Calculated properties

Compound & Space group & Case & Method & Result & experiment \\
\hline
tellurium (Te) & Pm-3m & - & r²SCAN+rVV10 & formation energy 0.07 eV/atom & Te (amorphous): formation enthalpy 2.7 kcal/mol (298 K, relative to crystalline Te) \\
tetragonal InGaP2(112) [zincblende (110)]/orthorhombic NiFe2O4(100) [spinel (110)] interface & - & - & r²SCAN+rVV10 & work of separation 1.52 J/m²; shortest distance across 1.95 Å; interface dipole -0.111 eV & - \\
ZnTe0.756Se0.244 & F-43m & randomly substituted solid solution & r²SCAN+rVV10 & formation energy -0.59 eV/atom & - \\
Bi(0001) on top of tetragonal zirconia-structured HfO2(001) & - & - & r²SCAN+rVV10 & spacing 2.56 Å & - \\
Ga3B2P3Sb2 & R3m & +0.5% biaxial strain in the (0001) plane & r²SCAN & density of states within about 0.2 eV of the Fermi level 0.100 states/eV per atom; energy relative to the unstrained cell 0.516 meV/atom; mean in-plane stress, positive in tension 0.887 GPa & - \\
ZrN(100)/MoTe2 monolayer & - & - & r²SCAN+rVV10 & unrelaxed work of separation 1.14 J/m²; spacing 3.14 Å; work function of the contact 2.20 eV; change of vacuum level on adding the sheet 1.94 eV & - \\
silicon ditelluride (SiTe2) & I-42d & calculated at 300 K & r²SCAN+rVV10 & cubic forces at classical thermal displacements percent of harmonic 17; four phonon percent of heat carrying phonons scattering 9; tunnelling percent of conductivity 2 & - \\
ZrNiAl2 & R-3m & - & r²SCAN & field gradient Vzz (Al) -1.26 ×10²¹ V/m²; field gradient's asymmetry (Al) 0.17; quadrupole coupling size (Al) 4.46 MHz; highest NQR line (Al) 1.33 MHz & - \\